Calculated properties

Calculations on ordered W<sub>0.75</sub>Mo<sub>0.25</sub>O<sub>3</sub> (space group Pmmm, orthorhombic) with r2SCAN yield a unit-cell volume of 220.2 Å³, a number of atoms in the cell of 16 and a volume per atom of 13.76 Å³.
With r2SCAN, we obtain for Li<sub>2</sub>ZnAl<sub>2</sub>O<sub>5</sub> (lithium zinc aluminum oxide) (space group C2/m, monoclinic) a unit cell volume (Z = 4) of 335.6 Å³.
With rev-vdW-DF2, we obtain for MoSnPtS6 (space group P3m1) a cell volume (Z = 1) of 178.2 Å³.
With PBEsol, we obtain for Ag<sub>4</sub>NBr (space group P-43m, cubic) a volume of the unit cell of 137.7 Å³ and a number of atoms in the cell of 6.
Calculations on paratellurite (tellurium(IV) oxide) with PET-OMAD-S (machine-learned potential) yield a unit cell volume of 174.0 Å³ and a number of atoms in the cell of 12.
With AM05, we obtain for intermetallic MgHf<sub>2</sub>Pt<sub>2</sub> (space group Immm, orthorhombic) a unit cell volume of 182.2 Å³ and a number of formula units Z of 2.
Calculations on In2GaB2AlAs6 (space group Cm) with optB88-vdW yield a cell volume V (24 atoms) of 530.0 Å³ and a volume per atom of 22.09 Å³.
Calculations on intermetallic Li<sub>2</sub>AuGa (space group F-43m, cubic) with PBEsol yield a volume of the unit cell of 235.2 Å³ and a number of formula units Z of 4.
Calculations on CdMnI4 (space group C2/m) with r2SCAN+U+rVV10 yield a unit cell volume (Z = 2) of 419.6 Å³.
With PBE+D3(BJ), we obtain for zinc-blende copper monochloride a unit cell volume of 153.5 Å³ and a number of formula units Z of 4.
With r2SCAN+D3(BJ)-ATM, we obtain for Au<sub>4</sub>InSn<sub>2</sub>Sb (gold indium tin antimonide) (space group Pmm2, orthorhombic) a unit-cell volume of 173.6 Å³, a number of atoms in the cell of 8 and a volume per atom of 21.70 Å³.
Calculations on SnGe<sub>2</sub>SiSe<sub>4</sub>S<sub>4</sub> (space group P2, monoclinic) with r2SCAN yield a volume of the conventional unit cell of 323.1 Å³ and a number of formula units Z of 1.